Compound  Symmetry  Method  Electronic part of the relative permittivity (εel)  Refractive index  Birefringence  Below-gap reflectance  Optical polarizability [Å³ per formula unit]
Rb2PdF6  Fm-3m  HSE06  2.22  1.49  0.000  0.039  10.8